Computed values

1. Cs$_8$Fe$_2$O$_3$Te$_4$ (P-3m1): r²SCAN+rVV10 conventional cell volume 639.9 Å³, number of atoms in the cell 17, volume per atom 37.64 Å³